DFT results

Within PET-OMat-S (machine-learned potential), neutral interstitial tellurium in trigonal SnTe2 (space group P-3m1) (27-atom supercell, Te-rich conditions) (remark: doubtful: the cell, or its vacuum, may be too small for this result) is found to have a formation energy E_f of 1.91 eV.
monoclinic Ag2CdGeSe3Te (space group Cm) (ε_biax = -0.8% in the (010) plane) was studied in DFT-LDA, where its cell volume per atom equals 26.0 Å^3/atom.